TiAu5 (Cmmm) | MS0 (remark: another spin order may be lower) | net moment per formula unit: 0.99 μB
Ca3Cl3KSi (Pm-3m) | HSEsol | net moment: 0.00 μB per formula unit